Task: estimate the r2SCAN+rVV10 result for Ba5Te4I [Immm, No. 71].
Answer: Ba 5d partial density of states at the Fermi level per eV per Ba atom 0.51, Te 5s partial density of states at the Fermi level per eV per Te atom 0.001, Te 5p partial density of states at the Fermi level per eV per Te atom 0.032 and I 5p partial density of states at the Fermi level per eV per I atom 0.018

Q: What does r²SCAN give for Sr3Mg9Zn2 intermetallic [Immm, No. 71]?
A: The Sr 4d partial density of states at the Fermi level per eV per Sr atom is 1.05 and the Zn 3d partial density of states at the Fermi level per eV per Zn atom is 0.004.

Task: estimate the r²SCAN result for V6Mo3Cr [P21/m].
Answer: V 3d partial density of states at the Fermi level per eV per V atom 0.90, Mo 4d partial density of states at the Fermi level per eV per Mo atom 0.45 and Cr 3d partial density of states at the Fermi level per eV per Cr atom 0.84

Task: estimate the r²SCAN result for molybdenum nickel iridium nitride (Mo6Ni3IrN2) [P21, No. 4].
Answer: Mo 4d partial density of states at the Fermi level per eV per Mo atom 0.66, Ni 3d partial density of states at the Fermi level per eV per Ni atom 0.69, Ir 5d partial density of states at the Fermi level per eV per Ir atom 0.75 and N 2p partial density of states at the Fermi level per eV per N atom 0.10

Task: estimate the r²SCAN result for RhPd2AgIn4 intermetallic [R-3m, No. 166].
Answer: Rh 4d partial density of states at the Fermi level per eV per Rh atom 0.89, Pd 4d partial density of states at the Fermi level per eV per Pd atom 0.23, Ag 4d partial density of states at the Fermi level per eV per Ag atom 0.039, In 5s partial density of states at the Fermi level per eV per In atom 0.099 and In 5p partial density of states at the Fermi level per eV per In atom 0.32

Q: What does r2SCAN+rVV10 give for ytterbium zinc antimonide (YbZn2Sb2) [P-3m1, No. 164]?
A: The Yb 5d partial density of states at the Fermi level per eV per Yb atom is 0.12, the Yb 4f partial density of states at the Fermi level per eV per Yb atom is 0.64, the Zn 3d partial density of states at the Fermi level per eV per Zn atom is 0.004, the Sb 5s partial density of states at the Fermi level per eV per Sb atom is 0.006 and the Sb 5p partial density of states at the Fermi level per eV per Sb atom is 0.11.

Task: estimate the r²SCAN result for Hf4GeAs [P4/mcc, No. 124].
Answer: Hf 5d partial density of states at the Fermi level per eV per Hf atom 0.42, Ge 4s partial density of states at the Fermi level per eV per Ge atom 0.005, Ge 4p partial density of states at the Fermi level per eV per Ge atom 0.072, As 4s partial density of states at the Fermi level per eV per As atom 0.007 and As 4p partial density of states at the Fermi level per eV per As atom 0.083

Q: What does r²SCAN give for Zr4Ga3 intermetallic [P6/mmm, No. 191]?
A: The Zr 4d partial density of states at the Fermi level per eV per Zr atom is 0.50, the Ga 4s partial density of states at the Fermi level per eV per Ga atom is 0.009 and the Ga 4p partial density of states at the Fermi level per eV per Ga atom is 0.090.